Calculated properties

Q: What does r²SCAN+U give for Ba₃FeSbO₇ (I4mm)?
A: The heat capacity C_v at 50 K is 53 J/(mol K), the heat capacity C_v at 100 K is 126 J/(mol K), the heat capacity C_v at 200 K is 212 J/(mol K), the heat capacity C_v at 298 K is 250 J/(mol K), the heat capacity C_v at 600 K is 284 J/(mol K) and the heat capacity C_v at 1000 K is 294 J/(mol K).

Q: What does r2SCAN give for CuS₃O₉ (Cc)?
A: The heat capacity C_v at 50 K is 57 J/(mol K), the heat capacity C_v at 100 K is 113 J/(mol K), the heat capacity C_v at 200 K is 176 J/(mol K), the heat capacity C_v at 298 K is 214 J/(mol K), the heat capacity C_v at 600 K is 277 J/(mol K) and the heat capacity C_v at 1000 K is 304 J/(mol K).

Q: What does r2SCAN give for AgHg3SbO6 (R-3c)?
A: The heat capacity C_v at 50 K is 85 J/(mol K), the heat capacity C_v at 100 K is 132 J/(mol K), the heat capacity C_v at 200 K is 191 J/(mol K), the heat capacity C_v at 298 K is 224 J/(mol K), the heat capacity C_v at 600 K is 260 J/(mol K) and the heat capacity C_v at 1000 K is 268 J/(mol K).

Task: estimate the r2SCAN result for CsHSO4 (P21/c).
Answer: heat capacity C_v at 50 K 46.9 J/(mol K), heat capacity C_v at 100 K 66.5 J/(mol K), heat capacity C_v at 200 K 88.2 J/(mol K), heat capacity C_v at 298 K 106.4 J/(mol K), heat capacity C_v at 600 K 140.7 J/(mol K) and heat capacity C_v at 1000 K 157.5 J/(mol K)

Task: estimate the r2SCAN result for CaB₂O₄(I) (CaB2O4).
Answer: heat capacity C_v at 50 K 15.4 J/(mol K), heat capacity C_v at 100 K 44.1 J/(mol K), heat capacity C_v at 200 K 79.8 J/(mol K), heat capacity C_v at 298 K 102.9 J/(mol K), heat capacity C_v at 600 K 142.1 J/(mol K) and heat capacity C_v at 1000 K 160.3 J/(mol K)
Measurements on it find a heat capacity of 103.9 J/(mol K) (298 K).

Q: What does r2SCAN give for Cu₂MgSiSe₂S₂ (C2)?
A: The heat capacity C_v at 50 K is 53.6 J/(mol K), the heat capacity C_v at 100 K is 107.2 J/(mol K), the heat capacity C_v at 200 K is 160.0 J/(mol K), the heat capacity C_v at 298 K is 179.2 J/(mol K), the heat capacity C_v at 600 K is 193.6 J/(mol K) and the heat capacity C_v at 1000 K is 197.6 J/(mol K).

Task: estimate the r2SCAN result for RbEu2F8 (C2/m).
Answer: heat capacity C_v at 50 K 62 J/(mol K), heat capacity C_v at 100 K 140 J/(mol K), heat capacity C_v at 200 K 219 J/(mol K), heat capacity C_v at 298 K 246 J/(mol K), heat capacity C_v at 600 K 267 J/(mol K) and heat capacity C_v at 1000 K 272 J/(mol K)

Task: estimate the r²SCAN+rVV10 result for Sc(NH₃)Cl₃ (P1̄).
Answer: heat capacity C_v at 50 K 39.2 J/(mol K), heat capacity C_v at 100 K 79.2 J/(mol K), heat capacity C_v at 200 K 116.0 J/(mol K), heat capacity C_v at 298 K 132.0 J/(mol K), heat capacity C_v at 600 K 153.6 J/(mol K) and heat capacity C_v at 1000 K 168.8 J/(mol K)

Q: What does r2SCAN give for TlP₅ (Pmc2₁)?
A: The heat capacity C_v at 50 K is 41.4 J/(mol K), the heat capacity C_v at 100 K is 70.8 J/(mol K), the heat capacity C_v at 200 K is 111.0 J/(mol K), the heat capacity C_v at 298 K is 129.0 J/(mol K), the heat capacity C_v at 600 K is 144.0 J/(mol K) and the heat capacity C_v at 1000 K is 147.6 J/(mol K).

Q: What does r²SCAN+rVV10 give for CsGd₂Ag₃Se₅ (Cmcm)?
A: The heat capacity C_v at 50 K is 139 J/(mol K), the heat capacity C_v at 100 K is 220 J/(mol K), the heat capacity C_v at 200 K is 258 J/(mol K), the heat capacity C_v at 298 K is 267 J/(mol K), the heat capacity C_v at 600 K is 273 J/(mol K) and the heat capacity C_v at 1000 K is 274 J/(mol K).

Q: What does r2SCAN give for Ti₂Bi (I4/mmm)?
A: The heat capacity C_v at 50 K is 24.6 J/(mol K), the heat capacity C_v at 100 K is 50.1 J/(mol K), the heat capacity C_v at 200 K is 66.9 J/(mol K), the heat capacity C_v at 298 K is 71.1 J/(mol K), the heat capacity C_v at 600 K is 73.8 J/(mol K) and the heat capacity C_v at 1000 K is 74.4 J/(mol K).

Q: What does r2SCAN give for Zr₃Ti₂Ga₃ (P6₃/mcm)?
A: The heat capacity C_v at 50 K is 48.0 J/(mol K), the heat capacity C_v at 100 K is 124.0 J/(mol K), the heat capacity C_v at 200 K is 174.4 J/(mol K), the heat capacity C_v at 298 K is 188.0 J/(mol K), the heat capacity C_v at 600 K is 196.8 J/(mol K) and the heat capacity C_v at 1000 K is 198.4 J/(mol K).